DFT results

Mo1 Rh2 Ti3 [P4/mmm, #123]
functional: DFT-r2SCAN
bare conduction-electron plasma energy Ep: 3.71 eV
minimum Drude plasma frequency over polarization directions: 3.05 eV
lowest plasmon excitation energy: 11.06 eV
−ε1/ε2 at 633 nm: 0.09
solar-weighted absorptance of an optically thick sample: 39 %
luminous transmittance T_lum for a 10 nm thin film: 18 %

fcc Cu(111)/cubic RuSi(110)
functional: r²SCAN+rVV10
shortest distance across the interface: 2.23 angstrom
interfacial dipole energy: -0.380 eV

In3 Mg1 Rh1 [Cmcm, #63]
functional: DFT-r2SCAN
average QTAIM charge of Mg: 1.50 e
average QTAIM charge of Rh: -1.35 e
average QTAIM charge of In: -0.05 e

F3 Li2 Na1 [I4/mmm, #139]
functional: r²SCAN-L
effective mass of electrons: 0.66 mₑ

FeAu2CrS4 [P-3m1]
functional: DFT-r2SCAN
slope of Eg versus pressure: -54.9 meV/GPa
calculated volume deformation potential of the band gap aV: 4.44 eV
calculated direct-gap volume deformation potential aV: 4.44 eV
d ln M/d ln V: 0.65
K: 80.7 GPa

a-Hf18.18Si18.18N18.18O45.45 (at.%), Hf-site La (La_Hf), ⟨…⟩ over sites
functional: DFT-HSE06
remark: this method failed its lab check in oxides; a learned potential made the glass
acceptor ionization energy (0/−): 0.93 eV
E_CBM - E(0/−): 3.46 eV

Mo6 Ta1 V5 [Immm, #71]
functional: DFT-r2SCAN
C11: 314 GPa
C12: 161 GPa
C13: 228 GPa
C22: 391 GPa
C23: 159 GPa
C33: 325 GPa

T-La2CuO4 [I4/mmm], (103) surface, ending in half a plane of O over O and La, from the bulk band edges
functional: DFT-r2SCAN
surface ionization potential (IP): 4.58 eV